Computed values

formula & symmetry & system & method & remark & result \\
\hline
LaCuZn & P-62m & - & DFT (r2SCAN) & - & colour CIELAB (L*) 82; colour CIELAB (a*) 1; colour CIELAB (b*) 1; colour CIELAB (C*) 2 \\
Sn4S5Te3 & P3m1 & uniaxial strain ∥ [1-100]: +1% & r2SCAN+D3(BJ) & - & lattice constant a 3.844 Å; lattice constant c 24.91 Å; density 5.342 g/cm³; mean distance to the nearest neighbour 2.703 Å; shortest distance from Sn to its first shell of neighbours 2.606 Å; longest distance from Sn to its first shell of neighbours 2.900 Å \\
C13H11ClCuN3 & Cmc21 & vacant H site, 8b (0.1, 0.19, 0.55), μi set by the competing phases the host would decompose into & r2SCAN+rVV10 with HSE06 band edges & further charges may be stable & formation energy with Fermi level at valence band top (charge -1) 3.24 eV \\
Li5Sc4WIr4CuSn5 & I-4 & - & r2SCANh & - & magnetic moment 0.00 μB/atom \\
half-Heusler TiNiGe & - & - & hybrid DFT (HSE06) & - & theoretical band gap 0.85 eV \\
In3GaSb4 & P-43m & - & r2SCAN+rVV10 & - & shear modulus 24.5 GPa; Young's modulus 62.8 GPa; Poisson ratio 0.28; density 5.66 g/cm³; hydrostatic bulk modulus 47.7 GPa; universal anisotropy index 0.53 \\
Pd15InBi4 & P4/mmm & - & DFT (r2SCAN) & - & volume 17.0 Å³/atom \\
Ni6S5 & Cmc21 & - & DFT (r2SCAN) & - & magnetic moment 0.00 μB/atom \\
K2PbPuTe4 & P2/m & - & r2SCAN+rVV10 & - & electrons per atom (filled shells, Pu 5f) 5.2; band centre from the valence band top (filled shells, Pu 5f) -1.32 eV; electrons per atom (filled shells, Te 5s) 1.7; band centre from the valence band top (filled shells, Te 5s) -10.08 eV; electrons per atom (filled shells, Te 5p) 4.6; band centre from the valence band top (filled shells, Te 5p) -1.51 eV \\
m-hafnia & - & defect pair of a substitutional In impurity at the Hf site and a substitutional S impurity at the O site & hybrid DFT (HSE06) & a level of In_Hf–S_O may be missing & transition level above valence band (+3/+1) 1.83 eV; transition level below conduction band (+3/+1) 3.86 eV; transition level above valence band (+1/-1) 2.18 eV; transition level below conduction band (+1/-1) 3.51 eV \\
Li6Mg3CrGe2O12 & Pm & - & r2SCAN+U & - & volume 10.8 Å³/atom \\
NbSi2C3 & I-4m2 & - & DFT (r2SCAN) & - & lattice constant a 3.167 Å; lattice constant c 13.97 Å; density 4.390 g/cm³; mean distance to the nearest neighbour 1.935 Å \\
(110)-oriented RuCo2GeSi2 surface & P4mm & 4.1 Å thick film & DFT (PBEsol) & - & work function 5.03 eV \\
(01-11)-oriented Ca2Cu3Zn14 surface & R-3m & - & DFT (r2SCAN) & - & surface energy 1.19 J/m2 \\
TiSi2 (010) (Fddd)/rhombohedral YOF (0001) contact & - & - & r2SCAN+rVV10 with HSE06 band edges & this method failed a lab check: a barrier's change between two metals on one substrate & electron barrier 2.21 eV; hole barrier 4.45 eV \\
HgZn3Te4 & Pmn21 & substitutional Li impurity at the Zn site, Wyckoff site 4b, x = 0.25, y = 0.34, z = 0.49, growth conditions minimizing the defect formation energy & r2SCAN+rVV10 with HSE06 band edges & - & formation energy with Fermi level at valence band top (charge 0) 0.67 eV; formation energy with Fermi level at valence band top (charge -1) 0.72 eV \\